HSE gives a Ge-on-Si substitution in melt-quenched amorphous O₆₆.₆₇Zr₁₆.₆₇Si₁₆.₆₇ (remark: this method failed its lab check; a learned potential made the glass; the carrier often lies away from the defect) a standard deviation of the thermodynamic transition level ε(+1/0) with respect to the VBM, over sites of 0.28 eV.